First-principles data

At the r2SCAN meta-GGA level, monoclinic Sr3Ir4Zn2 (space group C2/m) shows an occupation n_5d per Ir atom of 8.3, a centre of gravity of the occupied Ir 5d states with respect to the Fermi energy of -2.94 eV, an occupation n_3d per Zn atom of 10 and a centre of gravity of the occupied Zn 3d states with respect to the Fermi energy of -7.42 eV. According to r2SCAN meta-GGA, SmZrF7 (space group P21) has an RMS atomic displacement (Sm, a axis, 298 K) of 0.078 Å, a square root of the b-axis mean-square displacement of Sm at 298 K of 0.078 Å, a square root of the c-axis mean-square displacement (MSD) of Sm at 298 K of 0.075 Å, an RMS atomic displacement (Zr, a axis, 298 K) of 0.077 Å, a square root of the b-axis mean-square displacement of Zr at 298 K of 0.079 Å and a square root of the c-axis mean-square displacement (MSD) of Zr at 298 K of 0.074 Å.